Simulation summary

DFT (LDA) predicts that PtZnSi2 (space group P-3m1) has a unit cell volume of 63.93 Å³, a number of atoms in the cell of 4 and a volume per atom of 15.98 Å³. r²SCAN+rVV10 predicts that MgAg2SiSe4 (space group I-4) has a unit cell volume of 395.8 Å³ and a number of atoms in the cell of 16. DFT (r2SCAN) predicts that Al4Pu (space group Imma) has a unit cell volume (20 atoms) of 376.2 Å³ and a volume per atom of 18.81 Å³. r²SCAN+U predicts that Mn3OF6 (space group P1) has a unit cell volume (40 atoms) of 486.8 Å³. DFT-PBE gives Al10W3Si2 (space group Cm) a unit cell volume of 470.4 Å³ and a number of formula units Z of 2. DFT-PBE gives CoNi7Si4 (space group P-3m1) a unit cell volume (12 atoms) of 131.6 Å³. SevenNet-l3i5 (machine-learned potential) predicts that LaPd2Si2 (space group I4/mmm) has a unit cell volume (10 atoms) of 185.3 Å³ and a volume per atom of 18.53 Å³. hybrid DFT (HSE06) predicts that NbVMoSi (space group Ama2) has a unit cell volume of 231.3 Å³, a number of atoms in the cell of 16 and a volume per atom of 14.46 Å³. Stillinger-Weber (force field) gives Cd2SSe (space group R3m) a unit cell volume (hexagonal axes, 12 atoms) of 314.8 Å³. DFT-PBEsol gives BiInTi6 (space group P-6m2) a unit cell volume of 142.0 Å³ and a number of formula units Z of 1. r²SCAN+rVV10 predicts that MnO4Se (space group C2/m) has a unit cell volume (24 atoms) of 261.6 Å³ and a volume per atom of 10.90 Å³. DFT (r2SCAN) predicts that Sr3Hg2P4 (space group C2/m) has a unit cell volume of 447.9 Å³ and a number of atoms in the cell of 18.